First-principles data

Crystal  Symmetry  Method  Result
rhombohedral As2Te2Se  R-3m  rev-vdW-DF2  unit-cell volume (hexagonal axes, 15 atoms) 400.1 Å³
C15 ZrCo2  Fd-3m  DFT-PBE  cell volume 327.4 Å³; number of formula units Z 8
monoclinic K2Si2O5  Cc  optB86b-vdW  unit cell volume 1639 Å³; number of formula units Z 12; volume per atom 15.18 Å³
tetragonal SiZr2NbO8  P-4m2  DFT-PBE  volume of the conventional unit cell (Z = 1) 132.0 Å³
cubic CoPt  Pm-3m  LAK  volume of the unit cell 29.00 Å³; number of formula units Z 1
tetragonal C5H5NO  P41212  r2SCAN+D3(BJ)  cell volume (Z = 4) 431.1 Å³; volume per atom 8.982 Å³
rhombohedral GaAu2Sb  R-3m  DFT-r2SCAN  cell volume (hexagonal axes, 12 atoms) 250.0 Å³
orthorhombic InAlP2  Pmmn  MACE-MPA-0 (machine-learned potential)  unit cell volume 149.4 Å³; number of formula units Z 2; volume per atom 18.68 Å³
ScTiSi  P4/nmm  DFT-r2SCAN  conventional cell volume (Z = 2) 108.7 Å³
orthorhombic Ti3Nb3Pt2  Pmm2  DFT (LDA)  cell volume V 127.9 Å³; number of atoms in the cell 8
tetragonal Rb2TaSCl5  I4mm  DFT-r2SCAN  unit cell volume (18 atoms) 517.2 Å³; volume per atom 28.73 Å³
Sb4Se4TeS  C2/m  r2SCAN+rVV10  volume of the unit cell (20 atoms) 553.0 Å³
tetragonal WFe14Al  P4/mmm  DFT-r2SCAN  cell volume V 192.2 Å³; number of atoms in the cell 16
GaAl2N3  P3m1  DFT-PBEsol  cell volume V (Z = 1) 64.66 Å³; volume per atom 10.78 Å³
monoclinic DyHfF7  P21  DFT-r2SCAN  unit cell volume 275.0 Å³; number of formula units Z 2
tetragonal Ni8Mg  I4/mmm  DFT-HSE06  conventional cell volume 210.8 Å³; number of formula units Z 2